With HSE06+D3, we obtain for Ho2PoS2 (space group Immm) (remark: 4f levels left out) a calculated smallest direct gap of 2.41 eV and a bandgap calculated with spin–orbit coupling (SOC) of 1.69 eV.
With hybrid DFT (HSE06), we obtain for K2Mg2PoO6 (space group C2/m, no. 12) a calculated bandgap of 3.45 eV.